DFT results

r²SCAN gives the N interstitial in Lu2O3 (lutetium oxide) in #206 a N–host binding energy for a single guest atom of -4.04 eV, a volume change on inserting one N atom of 6.8 Å3 and a ΔM_tot of the cell on adding one N atom of 1 μ_B.